DFT results

Task: estimate the r2SCAN meta-GGA result for hexagonal Mn6BGe2 (space group P-62m) (+1% uniaxial strain along [11-20]).
Answer: cell volume per atom 12.9 Å³/atom

Task: estimate the r2SCAN meta-GGA result for tetragonal YRhIrGe2 (yttrium rhodium iridium germanide) (space group I-4m2).
Answer: interband part of Im ε(ω) at a photon energy of 3 eV 11 and interband part of Im ε(ω) at a photon energy of 5 eV 8.5

Q: What does r²SCAN+rVV10 with HSE06 band edges give for the CsCl-type SmRh(110)/orthorhombic BiVO4(010) interface (remark: this method failed a lab check: a barrier's change between two metals on one substrate; 4f levels left out)?
A: The n-type barrier height is 0.529 eV and the p-type barrier height is 3.02 eV.

Task: estimate the HSE06 hybrid DFT result for Cu on Si's site in amorphous La2Si2O7 (remark: this method missed its lab check; a learned potential made the glass; only 3 of 6 sites gave a value).
Answer: 1σ site-to-site variation in the vertical trap level above EV, charge state change -1 to 0 0.09 eV

Q: What does r2SCAN meta-GGA give for rhombohedral Y-Ni-Al compound Y2Ni16Al (space group R3m)?
A: The Vzz at the Al nucleus is 0.10 ×10²¹ V/m², the EFG asymmetry (Al) is 0.00, the unsigned quadrupole coupling constant (QCC) of Al is 0.355 MHz and the position of the highest-frequency peak in the aluminum NQR spectrum is 0.107 MHz.

Q: What does band alignment in G0W0 (on r²SCAN's bands) give for a (101)-oriented surface of tetragonal potassium tetraperoxotantalate(V) (K3Ta(O2)4) (space group I-42m)?
A: The IP (G0W0, most stable surface) is 6.32 eV and the EA (G0W0, most stable surface) is -0.50 eV.

Task: estimate the r²SCAN+rVV10 result for Sr5As2OS (space group P4/mmm).
Answer: energy separation between the two highest valence bands 0.00 eV

Task: estimate the r²SCAN+rVV10 with HSE06 band edges result for cubic Si(111) covered by trigonal Pr2O3(0001), lattice match 2 (remark: 4f levels left out).
Answer: valence band offset of Pr2O3 with respect to Si -2.14 eV and conduction band offset of Pr2O3 with respect to Si 1.94 eV
Experiment gives the interface of Si with Pr2O3 a valence band offset of 1.1 eV (in size, film, epitaxial on Si(001), approximate value) and a conduction band offset of 1.1 eV (Pr2O3's edge is the higher).